Computed values

With Stillinger-Weber (force field), we obtain for Zn2SSe (space group P-4m2, no. 115) ((001)-plane biaxial strain: +4.5%, cell clamped out of plane) an E(ε) − E(0) of 44.92 meV atom⁻¹ and a mean biaxial stress (tension positive) of 6.997 GPa.
Calculations on Mn2CrTe3 (space group P6322, no. 182) with r2SCAN+rVV10 yield a mass density of 6.34 g cm⁻³, an atomisation energy per atom of 3.50 eV per atom and a density of states at the Fermi level of 0.23 per eV per atom.
Calculations on KAgTe2 (space group P4/mbm, no. 127) with r2SCAN+rVV10 yield a formation enthalpy of -0.48 eV per atom.
Calculations on TiSnS3 (space group P21/c, no. 14) with r2SCAN+rVV10 yield a formation enthalpy of -1.09 eV per atom.
With r2SCAN+rVV10, we obtain for SbSeI (space group P3m1, no. 156) an εs of 41.6.
With DFT (r2SCAN), we obtain for perovskite-type Sc3InB a mass density of 4.21 g cm⁻³, an energy above the lowest-energy combination of other phases of 82 meV atom⁻¹ and a density of states at the Fermi level of 0.83 per eV per atom.
With DFT (r2SCAN), we obtain for TiSn2O4 (space group P42/mbc) a mass density of 5.38 g cm⁻³, an energy above the lowest-energy combination of other phases of 22 meV atom⁻¹ and an atomisation energy per atom of 5.43 eV per atom.
With r2SCAN+U, we obtain for LiMn2AsO6 (space group R3, no. 146) a formation enthalpy of -1.90 eV per atom.